Computed values

1. yttrium iridium silicide Y$_5$Ir$_{19}$Si$_{12}$ (space group No. 189), iridium-193 Mössbauer spectra: r²SCAN site-averaged isomer shift δ$_{IS}$ (rel. to Ir metal) -0.22 mm/s
2. LaIr$_4$Ga intermetallic (space group No. 191), iridium-193 Mössbauer spectra: r²SCAN site-averaged isomer shift δ$_{IS}$ (rel. to Ir metal) 0.58 mm/s
3. Mn$_2$Rh$_4$Ir$_3$ intermetallic (space group No. 12), iridium-193 Mössbauer spectra: r²SCAN site-averaged isomer shift δ$_{IS}$ (rel. to Ir metal) 0.65 mm/s
4. ReMnIr6 (space group P4/mmm), 193Ir Mössbauer spectrum: r²SCAN site-averaged isomer shift δ$_{IS}$ (rel. to Ir metal) 0.37 mm/s